Ni₂IrPt₅Si₈H in Cm, NM calculation by r2SCAN → volume 13.6 Å^3/atom
Ge₂ON₂ in Cmc2₁ by r2SCAN → 11 component of the elastic stiffness tensor in Voigt notation 182 GPa, 12 component of the elastic stiffness tensor in Voigt notation 42.9 GPa, 13 component of the elastic stiffness tensor in Voigt notation 32.0 GPa, 22 component of the elastic stiffness tensor in Voigt notation 159 GPa, 23 component of the elastic stiffness tensor in Voigt notation 17.1 GPa, 33 component of the elastic stiffness tensor in Voigt notation 253 GPa
Ca₃AlP₃ in Pnma, Pᵢ by r2SCAN with HSE06 band edges (remark: further charges may be stable) → zero-phonon line for hole capture in charge state 0 0.82 eV, reorganisation energy λ for hole capture by a centre of charge 0 0.44 eV, average vibrational quantum for hole capture by a center of charge 0 26 meV, S (Huang–Rhys, lower bound) for h⁺ capture at q = 0 16.6, classical barrier ΔE_b for non-radiative hole capture in the 0 charge state 0.08 eV, emission peak energy for radiative hole capture in charge state 0 0.38 eV
CsTlPbF₆ in P312 by r2SCAN → average electron effective mass 7.30 mₑ
CaMn(SO₄)₂ in C2/m by r2SCAN+U → effective mass of holes in the a direction 2.9 mₑ, hole effective mass along b 6.7 mₑ, hole effective mass along the c axis 33 mₑ
scheelite-type barium tungstate, W 4f7/2 core electrons by HSE06 → binding energy relative to the valence band maximum 31.68 eV
Cu2CdSiS2Te2 in C2, +2% uniaxial strain along [001] by HSE06 (remark: without LO-TO splitting) → top zone-centre optical mode 482 cm-1
Hf₄SnS₈Te₂ in P3m1 by r2SCAN+rVV10 → volume 24.2 Å^3/atom
Ti₃Zn₂Ga in Cmmm by r2SCAN → principal component of the electric field gradient at the zinc site -5.06 ×10²¹ V/m², electric field gradient asymmetry η at the zinc nucleus 0.00, magnitude of the Zn quadrupole coupling constant 14.9 MHz, highest nuclear quadrupole resonance frequency of zinc 4.48 MHz, principal component of the electric field gradient at the gallium site -6.76 ×10²¹ V/m², electric field gradient asymmetry η at the gallium nucleus 0.01
Si3As4O12 in R3c by HSE06 → calculated energy gap 5.96 eV
C₈H₁₃NO₃S in P2₁ by r2SCAN+rVV10 → E_f -0.29 eV per atom
hcp iron, under biaxial strain of -1.5% in the (112̄0) plane by r2SCAN → strain component in the direction normal to (112̄0) 1.013 %
Cr₂Pd₉In in P4/mmm by r2SCAN + spin-orbit coupling → MCA energy -0.093 meV per magnetic atom
PrNiGa in Pnma by r2SCAN → plasma energy ħω_p 2.81 eV, rms electron group velocity at E_F 3.05 ×10⁵ m/s, product of resistivity and mean free path 20.3 ×10⁻¹⁶ Ω m², lowest plasma frequency ω_p 2.71 eV, maximum plasma frequency 2.88 eV, ρλ product along the best axis 19.0 ×10⁻¹⁶ Ω m²
CuBiSeTe in R3̄m, free-standing 2D crystal, 2-layer by r2SCAN+D3(BJ) → energy of cleavage 0.31 J m-2
Ba₂RhPt₃Sn₄ in P4̄m2 by r2SCAN → D_calc 9.94 g cm⁻³
Cs2Cd2Te2S in C2/m by r2SCAN+rVV10 → average QTAIM charge of Cs 0.78 e, average QTAIM charge of Cd 0.67 e, average QTAIM charge of Te -0.87 e, average QTAIM charge of S -1.17 e
Ag₂GeAsSe₄ in P1 by r2SCAN → volume-normalised absorption cross-section of a small spherical particle in water over 400–700 nm 9.8 μm²/μm³, volume-normalised absorption cross-section of a small spherical particle in water over 700–1350 nm 5.5 μm²/μm³
Mg3MoN4 in C2/m, at 600 K by r2SCAN → lattice contribution to the thermal conductivity along a within one grain of size 100 nm 6.6 W/(m·K), b-axis lattice thermal conductivity of a single 100 nm grain 4.8 W/(m·K), κ_L ∥ c (within one 100 nm grain) 5.0 W/(m·K)
Y₄SnGeTe₂ in I4̄m2 by r2SCAN+rVV10 → density of states at the Fermi level 0.13 per eV per atom
cobalt(II) thiocyanate (Co(SCN)₂) in C2/m by r2SCAN+rVV10 → E_hull 360 meV per atom, cohesive energy 5.03 eV per atom, D_calc 2.77 g cm⁻³; vs measured: density = 1.955 g/cm³
interface between Cu₃Mg and a-ZrO₂ by r2SCAN with HSE06 band edges (remark: a learned potential made the glass; doubtful) → Schottky barrier Φ_p 4.321 eV
ordered W₀.₃₇₅Mo₀.₆₂₅ in P4mm by EAM (force field) (remark: without LO-TO splitting) → top zone-centre optical mode 240 cm-1
KAg2IrF8 in P2/m by r2SCAN → E_f -1.76 eV per atom